{"formula": "Sr2Sb2O2Te3", "sg": "C2/m, no. 12", "case": "positive charge carriers (holes)", "xc": "r2SCAN with spin–orbit coupling", "remark": "The undoped crystal's own electrons and holes change the coefficient by 10 μV/K or more up to 10¹⁹ per cm³ at 600 K and up to 10¹⁹ at 900 K, and the second set's often at heavier doping and lower temperature too. Those values hang on the gap, and on giving electrons and holes the same relaxation time. r2SCAN usually makes a gap too narrow. HSE06 gives these bands a gap of 0.53 eV", "Seebeck coefficient (1e+19 cm⁻³ doping, 600 K) [uV/K]": 263, "Seebeck coefficient (1e+20 cm⁻³ doping, 600 K) [uV/K]": 137}
{"formula": "cristobalite-type BAsO4", "sg": "I-4", "case": "holes", "xc": "r2SCAN with spin–orbit coupling", "Seebeck coefficient (1e+18 cm⁻³ doping, 600 K) [uV/K]": 862, "Seebeck coefficient (1e+19 cm⁻³ doping, 600 K) [uV/K]": 664, "Seebeck coefficient (1e+20 cm⁻³ doping, 600 K) [uV/K]": 466, "Seebeck coefficient (1e+21 cm⁻³ doping, 600 K) [uV/K]": 269}